With r2SCAN+rVV10, we obtain for Cs₄Te₂Cl₃ (P4/mmm) a volume of the conventional unit cell of 339.2 Å³, a number of atoms in the cell of 9 and a volume per atom of 37.69 Å³. Calculations on UTa2C2 (P-3m1) with r²SCAN yield a volume of the conventional unit cell (Z = 1) of 70.80 Å³. Calculations on C₄H₇N₃Se₂ (P2₁/c) with r2SCAN+D3(BJ) (remark: doubtful: the cells may differ in a second way, such as a distortion that only some of them made, so their differences needn't come from the stated change) yield a cell volume V (64 atoms) of 744.8 Å³. Calculations on NpTa₂O₆ (P4/mmm) with r²SCAN yield a cell volume V (9 atoms) of 123.8 Å³. Calculations on Sc₅Pt₂ (Ibam) with r²SCAN yield a unit cell volume (28 atoms) of 573.7 Å³. Calculations on K2O (P-3m1) with r²SCAN (remark: doubtful: it relaxed to a cell whose proportions differ from the given one's by over 8%) yield a unit cell volume (3 atoms) of 81.51 Å³. With PET-OMat-S (machine-learned potential), we obtain for Fe2Co3Ni3 (Pmmm) a cell volume V of 87.97 Å³, a number of formula units Z of 1 and a volume per atom of 11.00 Å³. With GGA-PBEsol, we obtain for Fe₂CoPd (Cmcm) a cell volume V of 195.4 Å³ and a number of formula units Z of 4. Calculations on Pt₅Li (P4/mmm) with rev-vdW-DF2 yield a unit cell volume of 88.64 Å³ and a number of atoms in the cell of 6. Calculations on MgZr₄InC₂ (P-6m2) with AM05 yield a cell volume V (Z = 1) of 146.8 Å³. With r²SCAN, we obtain for RuC (F-43m) a unit cell volume of 92.96 Å³, a number of atoms in the cell of 8 and a volume per atom of 11.62 Å³. With HSE06+D3, we obtain for C₁₆H₁₁ISe (P1) a unit cell volume of 352.1 Å³, a number of formula units Z of 1 and a volume per atom of 12.14 Å³. Calculations on B₄PS₃ (P2/m) with HSE yield a unit cell volume of 211.8 Å³, a number of formula units Z of 2 and a volume per atom of 13.24 Å³. With r2SCAN+rVV10, we obtain for Ga₂NCl (P-6m2) a unit cell volume of 159.4 Å³ and a number of formula units Z of 2. Calculations on In₂GaAsBi₂ (I-4m2) with r2SCAN+SOC yield a unit cell volume of 397.0 Å³ and a number of formula units Z of 2. With GGA-PBEsol, we obtain for CdCl₂ (cadmium dichloride) (Pnnm) a volume of the unit cell of 146.1 Å³ and a number of atoms in the cell of 6. With HSEsol+SOC, we obtain for TiNiAl₄ (F222) a volume of the conventional unit cell (24 atoms) of 350.7 Å³ and a volume per atom of 14.61 Å³. Calculations on Al2C3N6 (R-3c) with HSE yield a volume of the unit cell (hexagonal axes) of 704.8 Å³, a number of formula units Z of 6 and a volume per atom of 10.68 Å³. With SevenNet-0 (machine-learned potential), we obtain for Sr₂TiRuO₆ (P4/mmm) a cell volume (10 atoms) of 123.9 Å³. With r2SCAN+rVV10, we obtain for Cs₂NaAcI₆ (Fm-3m) a volume of the unit cell of 1966 Å³ and a number of formula units Z of 4. Calculations on YThS2 (P4/mmm) with r²SCAN yield a unit cell volume of 89.68 Å³ and a number of formula units Z of 1. Calculations on BaSrCoO₃ (C2/c) with PBE+U yield a unit-cell volume of 794.9 Å³ and a number of formula units Z of 8. With r²SCAN, we obtain for Ga3AlN2As2 (R3m) a volume of the conventional unit cell (hexagonal axes) of 399.3 Å³, a number of formula units Z of 3 and a volume per atom of 16.64 Å³. With r²SCAN, we obtain for Ba₅S₄Te (I4/m) a cell volume of 705.8 Å³ and a number of formula units Z of 2. Calculations on FeSi₃P₅ (P1) with r2SCAN+rVV10 yield a unit-cell volume of 1136 Å³, a number of formula units Z of 8 and a volume per atom of 15.78 Å³. Calculations on spinel Lu₂MgS₄ with r²SCAN yield a cell volume of 1317 Å³ and a number of formula units Z of 8. Calculations on PbCd₃SSe₃ (Pmm2) with PET-OMAD-S (machine-learned potential) yield a conventional cell volume of 235.8 Å³, a number of formula units Z of 1 and a volume per atom of 29.47 Å³. Calculations on Mg₂Hg₄Se₅S (P1) with HSE yield a unit-cell volume (Z = 1) of 333.2 Å³. Calculations on Ba₂MgF₆ (P-3m1) with HSE yield a unit cell volume of 129.8 Å³, a number of atoms in the cell of 9 and a volume per atom of 14.42 Å³. Calculations on MnFeCo₄Pd₂Ni₈ (Fmmm) with MACE-MPA-0 (machine-learned potential) yield a unit cell volume of 752.0 Å³, a number of atoms in the cell of 64 and a volume per atom of 11.75 Å³. With r2SCAN+U, we obtain for Mg2NiF7 (P-1) a volume of the conventional unit cell of 219.8 Å³, a number of formula units Z of 2 and a volume per atom of 10.99 Å³. With r²SCAN, we obtain for Nb₂Co₃Al (P6₃/mmc) a volume of the conventional unit cell (Z = 2) of 156.2 Å³.